[DFT-HSE06] Bi3O4I (P4/mmm): unit cell volume (Z = 1) = 153.2 Å³, volume per atom = 19.15 Å³
[B3LYP] CdCsCl2Br (#123): cell volume V = 163.4 Å³, number of formula units Z = 1
[DFT-PBEsol] Nb4CrN5 (I4/m): unit cell volume (20 atoms) = 203.2 Å³
[DFT (LDA)] AgCuI2 (P3m1): cell volume = 116.2 Å³, number of atoms in the cell = 4
[DFT-r2SCAN] TaHf5SiC3 (#156): cell volume V = 159.1 Å³, number of atoms in the cell = 10
[DFT-PBE] ZnCuS2 (#26): unit cell volume (Z = 2) = 152.0 Å³, volume per atom = 19.00 Å³
[PET-OMAD-S (machine-learned potential)] zinc-blende GaP (F-43m): cell volume V = 160.8 Å³, number of formula units Z = 4
[DFT-r2SCAN] PtPd8Mn2 (#12): volume of the conventional unit cell (Z = 2) = 327.6 Å³, volume per atom = 14.89 Å³